Calculated properties

HoPt4In (F-43m) by r2SCAN → interband part of Im ε(ω) at a photon energy of 0.5 eV 94, interband part of Im ε(ω) at a photon energy of 0.75 eV 32, interband part of Im ε(ω) at a photon energy of 1 eV 29, interband part of Im ε(ω) at a photon energy of 1.25 eV 25, interband part of Im ε(ω) at a photon energy of 1.5 eV 32, interband part of Im ε(ω) at a photon energy of 2 eV 27